First-principles data

a film of TiRe(100) [Pm-3m] on GeAsSe(001) [Pnna] was studied in r2SCAN+rVV10 with HSE06 band edges (remark: this method failed a lab check: a barrier's change between two metals on one substrate), where its n-type SBH equals 1.14 eV and its p-type SBH equals 1.14 eV.

P4/mbm Hf3Ge2(111) on F-43m InSb(110) was studied in r2SCAN+rVV10 with HSE06 band edges (remark: this method failed a lab check: a barrier's change between two metals on one substrate), where its n-type SBH equals -0.0653 eV and its p-type SBH equals 0.154 eV.

a film of Sr2Ru3O10(100) [C2/m] on AlWO4(20-1) [C2/m] was studied in r2SCAN+rVV10 with HSE06 band edges (remark: this method failed a lab check: a barrier's change between two metals on one substrate), where its n-type SBH equals 0.32 eV and its p-type SBH equals 2.01 eV.

Within r2SCAN+rVV10 with HSE06 band edges, the ZnF2(100)–Cu3Au(111) interface is found to have an n-type SBH of 1.67 eV.

Within r2SCAN+rVV10 with HSE06 band edges, a film of CoSi(100) [P213] on AgTaF6(001) [P42/mcm] (remark: this method failed a lab check: a barrier's change between two metals on one substrate) is found to have an n-type SBH of 2.00 eV and a p-type SBH of 3.19 eV.

the tetragonal zirconia-type HfO2(101)–CuAu(101) interface was studied in r2SCAN+rVV10 with HSE06 band edges, where its n-type SBH equals 2.46 eV.

a film of Ti(0001) [P63/mmc] on Si3N4(10-10) [P63/m] was studied in r2SCAN+rVV10 with HSE06 band edges (remark: this method failed a lab check: a barrier's change between two metals on one substrate), where its n-type SBH equals 2.79 eV and its p-type SBH equals 3.00 eV.

Within r2SCAN with HSE06 band edges, PdSb on 6H-SiC(000-1) (remark: this method failed its lab check) is found to have an n-type SBH of 1.00 eV and a p-type SBH of 1.91 eV.